compound & space group & method & result \\
\hline
PbSn$_{2}$STe$_{2}$ & #8 & PBEsol & cell volume V (Z = 2) 349.6 Å³ \\
CsMgP & P4/nmm & PBE & cell volume V 183.1 Å³; number of atoms in the cell 6 \\
silver gallium ditelluride & #33 & r2SCAN+rVV10 & cell volume V (16 atoms) 482.9 Å³ \\
Cu$_{4}$ZnCa & #187 & PBEsol & cell volume V (Z = 1) 89.84 Å³ \\
FeMoP & #62 & MACE-MPA-0 (machine-learned potential) & cell volume V 144.1 Å³; number of atoms in the cell 12 \\
CaH$_{2}$F$_{4}$ & #70 & PET-MAD-S 1.6 (machine-learned potential) & cell volume V (Z = 8) 589.3 Å³ \\
Pt$_{2}$ZnCdF$_{12}$ & #2 & PET-MAD-S 1.6 (machine-learned potential) & cell volume V 206.5 Å³; number of formula units Z 1 \\
V$_{8}$OsIn$_{7}$O$_{32}$ & #12 & HSE06 & cell volume V (96 atoms) 1292 Å³ \\
lithium silicofluoride & #18 & HSE06 & cell volume V 178.7 Å³; number of atoms in the cell 18 \\
HfTi2 & P-6m2 & PBEsol & cell volume V (Z = 1) 54.27 Å³; volume per atom 18.09 Å³ \\
CuLi$_{2}$F$_{4}$ & #12 & r²SCAN & cell volume V 145.2 Å³; number of atoms in the cell 14; volume per atom 10.37 Å³ \\
HfSiC$_{2}$ & #156 & SevenNet-0 (machine-learned potential) & cell volume V 104.2 Å³; number of atoms in the cell 8 \\
Pt4CoNiCu8 & P2/m & MACE-MPA-0 (machine-learned potential) & cell volume V 184.5 Å³; number of atoms in the cell 14 \\
InGaAs2 & P3m1 & PET-OMAD-S (machine-learned potential) & cell volume V 102.0 Å³; number of formula units Z 1 \\
Ge$_{6}$SiO$_{8}$ & #216 & WC & cell volume V 949.2 Å³; number of formula units Z 4 \\
Al$_{2}$Ba$_{3}$Si$_{2}$ & #71 & PBE & cell volume V 442.6 Å³; number of atoms in the cell 14 \\
Pb$_{2}$CaTe$_{3}$ & #71 & SevenNet-0 (machine-learned potential) & cell volume V 417.1 Å³; number of formula units Z 2 \\
Bi$_{4}$HgAu$_{5}$Cs$_{5}$ & #10 & r²SCAN & cell volume V (Z = 1) 637.6 Å³; volume per atom 42.51 Å³ \\
Zn$_{4}$ScSr & #47 & PET-OMat-S (machine-learned potential) & cell volume V (Z = 1) 124.2 Å³ \\
lead thiosilicate & #70 & r2SCAN+rVV10 & cell volume V (Z = 8) 1457 Å³ \\
Ba$_{4}$Sb$_{2}$F & #139 & r2SCAN+rVV10 & cell volume V (14 atoms) 510.2 Å³; volume per atom 36.44 Å³ \\
Pt$_{6}$GeSi$_{2}$ & #189 & PET-OMat-S (machine-learned potential) & cell volume V 137.3 Å³; number of formula units Z 1 \\
LiVMo2S6 & P63/mcm & r²SCAN & cell volume V (Z = 2) 354.0 Å³ \\
Pt$_{3}$ScH & #221 & r²SCAN & cell volume V 66.20 Å³; number of formula units Z 1; volume per atom 13.24 Å³ \\